First-principles data

crystal & functional & hole Fröhlich coupling constant & electron Fröhlich coupling constant \\
\hline
wurtzite BeO & r²SCAN & 3.1 & 1.6 \\